Computed values

Formula & Space group & Method & Result \\
\hline
Sb$_{2}$O$_{2}$(SO$_{4}$) & P2$_{1}$2$_{1}$2, #18 & r²SCAN+D4 & unit cell volume 272.2 Å³; number of formula units Z 2 \\
HfSi$_{2}$O$_{6}$ & C2, #5 & DFT (PBEsol) & unit cell volume 279.6 Å³; number of atoms in the cell 18 \\
TaP & P6$_{3}$mc, #186 & r²SCAN+rVV10 & unit cell volume 77.46 Å³; number of formula units Z 2; volume per atom 19.36 Å³ \\
B3 BeTe & - & DFT (PBEsol) & unit cell volume (Z = 4) 176.2 Å³ \\
Sr2IrCoO6 & I4/m & PET-OMat-S (machine-learned potential) & unit cell volume (20 atoms) 252.5 Å³ \\
fluorite-type SrCl$_{2}$ & Fm$\bar{3}$m, #225 & rev-vdW-DF2 & unit cell volume 343.2 Å³; number of formula units Z 4 \\
Sc$_{12}$V$_{8}$C$_{19}$ & R3m, #160 & DFT (r2SCAN) & unit cell volume (hexagonal axes, Z = 3) 1330 Å³ \\
MgMn$_{2}$SbBi & P3m1, #156 & DFT (LDA) & unit cell volume 96.65 Å³; number of formula units Z 1 \\
MoSTe & F$\bar{4}$3m, #216 & MACE-MPA-0 (machine-learned potential) & unit cell volume 1091 Å³; number of atoms in the cell 48; volume per atom 22.72 Å³ \\
stannite Cu2HgGeTe4 & I-42m & mBEEF & unit cell volume (16 atoms) 451.3 Å³ \\
Ag$_{3}$PdF$_{6}$ & P2$_{1}$/c, #14 & DFT (r2SCAN) & unit cell volume (20 atoms) 288.4 Å³; volume per atom 14.42 Å³ \\
LiBe2(BO3)F2 & C2 & DFT (r2SCAN) & unit cell volume (18 atoms) 206.5 Å³ \\
BeIn$_{2}$SnAs$_{2}$P$_{2}$ & C2, #5 & DFT (PBEsol) & unit cell volume 377.0 Å³; number of formula units Z 2; volume per atom 23.56 Å³ \\
Ca2GaPN4 & I-4 & hybrid DFT (HSE06) & unit cell volume (16 atoms) 198.4 Å³ \\
Mo$_{4}$IrCoSi$_{2}$ & P$\bar{4}$m2, #115 & DFT (r2SCAN) & unit cell volume 111.6 Å³; number of formula units Z 1 \\
CeCu2Pb2 & I4/mmm & DFT (PBEsol) & unit cell volume 220.9 Å³; number of atoms in the cell 10 \\
CoNi2Cu & P3m1 & MACE-MPA-0 (machine-learned potential) & unit cell volume (4 atoms) 44.52 Å³ \\
Cd$_{3}$P$_{2}$ & P$\bar{3}$m1, #164 & DFT (r2SCAN) & unit cell volume (Z = 1) 107.6 Å³ \\
CrB$_{3}$ & R$\bar{3}$m, #166 & DFT (PBE) & unit cell volume (hexagonal axes) 178.8 Å³; number of formula units Z 6 \\
InGa4AlSb6 & Pmm2 & PET-MAD-S 1.6 (machine-learned potential) & unit cell volume 359.7 Å³; number of atoms in the cell 12 \\
PbTi$_{2}$SnO$_{6}$ & P$\bar{1}$, #2 & r²SCAN+rVV10 & unit cell volume (20 atoms) 287.4 Å³; volume per atom 14.37 Å³ \\
Hf$_{4}$Si$_{3}$Ge & Pm, #6 & DFT (PBEsol) & unit cell volume 135.6 Å³; number of formula units Z 1 \\
TaNi$_{6}$Al & P4/mmm, #123 & PET-OMat-S (machine-learned potential) & unit cell volume 94.07 Å³; number of atoms in the cell 8; volume per atom 11.76 Å³ \\
CmHCl$_{2}$ & R3m, #160 & r²SCAN+rVV10 & unit cell volume (hexagonal axes) 247.8 Å³; number of atoms in the cell 12 \\